First-principles data

Q: What does r2SCAN meta-GGA give for orthorhombic Mg2SrO3 (Immm) (T = 300 K)?
A: The median free path ℓ of the phonons that carry heat is 12 nm, the median v_g (heat carriers) is 3.9 km/s and the thermal-conductivity-weighted median phonon lifetime is 3.8 ps.

Task: estimate the r2SCAN+rVV10 result for Ba2CrS3 (Pnma) (at 300 K).
Answer: median free path ℓ of the phonons that carry heat 24 nm, median v_g (heat carriers) 2.0 km/s and thermal-conductivity-weighted median phonon lifetime 11 ps

Task: estimate the r2SCAN meta-GGA result for LiAl(PO4)(OH) (P-1) (at 600 K).
Answer: median free path ℓ of the phonons that carry heat 14 nm, median v_g (heat carriers) 4.7 km/s and thermal-conductivity-weighted median phonon lifetime 2.7 ps

Q: What does r2SCAN+rVV10 give for anti-CdCl2-type diyttrium carbide (T = 300 K)?
A: The median free path ℓ of the phonons that carry heat is 58 nm, the median v_g (heat carriers) is 3.1 km/s and the thermal-conductivity-weighted median phonon lifetime is 19 ps.

Q: What does r2SCAN+rVV10 give for hexagonal ordered In0.25Ga0.75Se (P6_3mc) (T = 600 K)?
A: The median free path ℓ of the phonons that carry heat is 39 nm, the median v_g (heat carriers) is 1.8 km/s and the thermal-conductivity-weighted median phonon lifetime is 17 ps.

Task: estimate the r2SCAN+rVV10 result for tetragonal Al2SrTe4 (I422) (T = 300 K).
Answer: median free path ℓ of the phonons that carry heat 14 nm, median v_g (heat carriers) 1.7 km/s and thermal-conductivity-weighted median phonon lifetime 9.9 ps

Task: estimate the r2SCAN+rVV10 result for orthorhombic AuK2P (Cmcm) (T = 300 K).
Answer: median free path ℓ of the phonons that carry heat 11 nm, median v_g (heat carriers) 1.5 km/s and thermal-conductivity-weighted median phonon lifetime 6.8 ps

Task: estimate the r2SCAN meta-GGA result for monoclinic lithium gadolinium tetraphosphate (LiGdP4O12) (C2/c) (T = 600 K).
Answer: median free path ℓ of the phonons that carry heat 10 nm, median v_g (heat carriers) 2.9 km/s and thermal-conductivity-weighted median phonon lifetime 3.4 ps

Q: What does r2SCAN+U give for NiFeGaO4 (Imma) (at 300 K)?
A: The median free path ℓ of the phonons that carry heat is 170 nm, the median v_g (heat carriers) is 4.0 km/s and the thermal-conductivity-weighted median phonon lifetime is 36 ps.

Q: What does r2SCAN meta-GGA give for Al2TiO5 (Cmc21) (at 300 K)?
A: The median free path ℓ of the phonons that carry heat is 81 nm, the median v_g (heat carriers) is 4.6 km/s and the thermal-conductivity-weighted median phonon lifetime is 18 ps.

Task: estimate the r2SCAN meta-GGA result for monoclinic TiGd2O5 (P2_1/c) (T = 300 K).
Answer: median free path ℓ of the phonons that carry heat 35 nm, median v_g (heat carriers) 2.7 km/s and thermal-conductivity-weighted median phonon lifetime 14 ps

Q: What does r2SCAN+U give for MgMnTeO6 (P312) (at 600 K)?
A: The median free path ℓ of the phonons that carry heat is 19 nm, the median v_g (heat carriers) is 3.6 km/s and the thermal-conductivity-weighted median phonon lifetime is 4.5 ps.